r2SCAN with HSE06 band edges predicts that a zinc-on-barium antisite in Ba<sub>2</sub>ZnMoO<sub>6</sub> (Fm-3m, no. 225) (at the allowed chemical potentials that minimize its formation energy) has a formation energy E<sub>f</sub> of the defect with charge +2 for a Fermi level at the top of the valence band of 1.30 eV, a formation energy E<sub>f</sub> of the defect with charge +1 for a Fermi level at the top of the valence band of 1.94 eV, a formation energy E<sub>f</sub> of the defect with charge 0 for a Fermi level at the top of the valence band of 2.89 eV, a formation energy E<sub>f</sub> of the defect with charge -1 for a Fermi level at the top of the valence band of 6.55 eV and a formation energy E<sub>f</sub> of the defect with charge -2 for a Fermi level at the top of the valence band of 10.35 eV. r²SCAN predicts that Cs3BaBiZrTe3 (P21/c) has a magnetic moment of 0.00 μB/atom. r2SCAN+U predicts that TlUCl<sub>4</sub> (C2/c, no. 15) has a theoretical energy band gap of 0.33 eV. r2SCAN+rVV10 shifted to the HSE06 gap predicts that CsCeTe<sub>2</sub> (R-3m, no. 166) has a theoretical absorption onset relative to the band gap of 1.20 eV, a direct absorption edge (α = 10 μm⁻¹) of 3.60 eV, an absorption coefficient at 589 nm from direct transitions of 0.00 per μm and an ideal solar cell efficiency for a 0.5 μm thick absorber with direct absorption only of 6.1 %. GGA-PBEsol gives KPH (P1, no. 1) a cell parameter a of 4.886 Å, a lattice parameter b of 5.683 Å, a unit cell dimension c of 5.986 Å, a density of 1.644 g/cc, a ⟨d<sub>NN</sub>⟩ of 1.855 Å and a d<sub>min</sub>(K–first shell) of 2.636 Å. r²SCAN gives CoAl<sub>3</sub>O<sub>6</sub> (R32, no. 155) a compression modulus of 259 GPa. r2SCAN+rVV10 gives a film of Fm-3m ThN(100) on Fm-3m NiO(100) (remark: this method failed a lab check: work of separation) a work of separation W<sub>sep</sub> of 2.31 J/m2. r²SCAN predicts that Sr<sub>2</sub>ZnF<sub>6</sub> (Cmce, no. 64) has a convex hull distance ΔE<sub>hull</sub> of 31 meV/atom, a cohesive energy of the solid of 4.81 eV per atom and a density of 4.68 g/cc.